At the r²SCAN level, tetragonal Cd1 K1 O2 Rb1 in I4mm, No. 107 shows a unit cell volume of 228.6 Å³ and a number of formula units Z of 2. At the PBEsol level, hexagonal Al1 Ga1 O7 Zn4 in P6_3/mmc, No. 194 shows a volume of the conventional unit cell of 286.4 Å³ and a number of formula units Z of 2. According to r²SCAN, tetragonal Ag1 Mn31 N32 in I4/mmm, No. 139 has a unit-cell volume (128 atoms) of 1189 Å³ and a volume per atom of 9.290 Å³. At the optB86b-vdW level, zinc-blende lithium chloride shows a unit-cell volume of 162.8 Å³, a number of formula units Z of 4 and a volume per atom of 20.36 Å³.